First-principles data

MS-PBEl predicts that cubic NbBaS3 in Pm-3m has a unit-cell volume (Z = 1) of 117.1 Å³.

hybrid DFT (HSE06) gives monoclinic MnBa2O3 in C2/c a cell volume (48 atoms) of 853.4 Å³.